DFT results

At the PET-OMat-S (machine-learned potential) level, Co₉Hf₂Nb (R3̄m, #166) (remark: without LO-TO splitting) shows a highest-frequency Γ mode without LO–TO splitting of 349 1/cm.

At the r2SCAN level, IrTaTi₄ (C2/m, #12) shows an elastic constant C11 of 270 GPa, an elastic constant C12 of 125 GPa, an elastic constant C13 of 105 GPa, an elastic constant C22 of 239 GPa, an elastic constant C23 of 127 GPa and an elastic constant C33 of 248 GPa.